{"compound": "monoclinic YAgSe2", "space_group": "C2/m, #12", "system": "+1% (010) biaxial strain", "method": "LAK", "theoretical smallest direct gap [eV]": 2.295}
{"compound": "triclinic C5H12CuIN2S", "space_group": "P-1, #2", "method": "r2SCAN+rVV10", "hole mass (at 9° from a) [m_e]": 2.1, "hole mass (at 9° from b) [m_e]": 7.0}
{"compound": "rhombohedral Ni2CrTi3(PO4)6", "space_group": "R3, #146", "system": "absolute temperature 300 K", "method": "r2SCAN+U", "lattice thermal conductivity within one 100 nm grain (a) [W/(m K)]": 2.5, "lattice thermal conductivity within one 100 nm grain (b) [W/(m K)]": 2.5, "lattice thermal conductivity within one 100 nm grain (c) [W/(m K)]": 2.4}
{"compound": "cubic InB3N4", "space_group": "P-43m, #215", "system": "at 12 GPa", "method": "LAK", "theoretical band gap [eV]": 4.2}
{"compound": "rhombohedral InCl3", "space_group": "R-3, #148", "method": "r2SCAN+rVV10", "energy of formation [eV per atom]": -1.5, "observed": "InCl3 (C2/m): formation enthalpy -128.4 kcal/mol (298 K)"}
{"compound": "tetragonal ScRhPt2", "space_group": "P4/mmm, #123", "system": "uniaxial strain ε = +2% along [100]", "method": "r2SCAN", "lowest optical phonon at the zone centre (negative if imaginary) [cm⁻¹]": 116.3}
{"compound": "orthorhombic Y2Ru3Ge5", "space_group": "Ibam, #72", "method": "r2SCAN+SOC", "remark": "The undoped crystal's own electrons and holes change the coefficient by 10 μV/K or more up to 10²⁰ per cm³ at 300 K, up to 10²¹ at 600 K and up to 10²¹ at 900 K, and the second set's often at heavier doping and lower temperature too. Those values hang on the overlap, and on giving electrons and holes the same relaxation time. HSE06 gives these bands no gap", "undoped Seebeck coefficient (c, 300 K) [μV/K]": 10, "undoped Seebeck coefficient (c, 600 K) [μV/K]": 10, "undoped Seebeck coefficient (c, 900 K) [μV/K]": 7}
{"compound": "Cu2Cd3(PO4)4", "space_group": "P1", "method": "r2SCAN+U", "shear modulus [GPa]": 23, "Young's modulus [GPa]": 61}
{"compound": "rhombohedral KCd4As3", "space_group": "R-3m, #166", "system": "Se substituting for As (8-fold site), 1/12 substitution", "method": "PET-OMat-S (machine-learned potential)", "substitution energy [eV]": -0.7}
{"compound": "Zn2SnTe2Se2", "space_group": "P2", "system": "at 4 GPa", "method": "PET-MAD-S 1.6 (machine-learned potential)", "lowest optical phonon at the zone centre (negative if imaginary) [cm⁻¹]": 51.33}
{"compound": "cubic Sc3NiAl2C", "space_group": "Fd-3m, #227", "method": "r2SCAN", "magnon bandwidth [meV]": 118}
{"compound": "TiVFe4Si2", "space_group": "P4/mmm", "method": "r2SCAN", "volume [Å³ per atom]": 11}
{"compound": "orthorhombic Hf2ZrNiCu2Ga3", "space_group": "Amm2, #38", "method": "r2SCAN", "plasma frequency [eV]": 2.73, "rms Fermi velocity [×10⁵ m/s]": 3.65, "resistivity times mean free path [×10⁻¹⁶ Ω m²]": 25.5, "lowest plasma frequency [eV]": 1.93, "highest plasma frequency [eV]": 3.77, "resistivity times mean free path along best axis [×10⁻¹⁶ Ω m²]": 13.6}
{"compound": "B2AsP", "space_group": "I-42d", "method": "r2SCAN", "bulk modulus [GPa]": 155}
{"compound": "monoclinic Cs4AuI2Br", "space_group": "P2/m, #10", "method": "r2SCAN+rVV10", "mean electron mass [electron masses]": 0.81}
{"compound": "tetragonal Sn2AsSe", "space_group": "I4_1/amd, #141", "method": "HSE06", "theoretical band gap [eV]": 0.0}
{"compound": "tetragonal Ba2S3", "space_group": "I4_1md, #109", "method": "r2SCAN+rVV10", "hole mass (in the ab plane) [m_e]": 0.91, "hole mass (along c) [m_e]": 38}
{"compound": "rhombohedral CoIr4", "space_group": "R-3m, #166", "method": "r2SCAN", "site moments (Co) [μB]": 1.99}
{"compound": "orthorhombic NaLi2GaSb2", "space_group": "Pmc2_1, #26", "method": "r2SCAN", "energy above hull [meV/atom]": 52, "cohesive energy [eV/atom]": 2.54, "density [g/cm³]": 4.25, "formation energy with spin-orbit coupling [eV/atom]": -0.518}
{"compound": "half-Heusler LiZnN", "system": "absolute temperature 300 K", "method": "r2SCAN", "frequency below which heat is carried (50%) [cm-1]": 125, "frequency below which heat is carried (90%) [cm-1]": 187}
{"compound": "monoclinic MnPd3Ga", "space_group": "C2/c, #15", "method": "r2SCAN", "field gradient Vzz (Mn) [×10²¹ V/m²]": -1.30, "field gradient's asymmetry (Mn)": 0.31, "quadrupole coupling size (Mn) [MHz]": 10.3, "highest NQR line (Mn) [MHz]": 3.05, "field gradient Vzz (Ga) [×10²¹ V/m²]": -2.03, "field gradient's asymmetry (Ga)": 0.44}
{"compound": "SrCrIrP2", "space_group": "I-4m2", "method": "r2SCAN", "resistivity times mean free path along worst axis [×10⁻¹⁶ Ω m²]": 52.4}
{"compound": "triclinic C21H16FN", "space_group": "P-1, #2", "method": "r2SCAN+rVV10", "distance to the next valence band [eV]": 0.04}
{"compound": "Mg3CdTe4", "space_group": "P-4m2", "system": "holes", "method": "HSE06+SOC", "Seebeck coefficient at 600 K (doping 1e+18 per cm³) [μV/K]": 613, "Seebeck coefficient at 600 K (doping 1e+19 per cm³) [μV/K]": 415, "Seebeck coefficient at 600 K (doping 1e+20 per cm³) [μV/K]": 224, "Seebeck coefficient at 600 K (doping 1e+21 per cm³) [μV/K]": 80}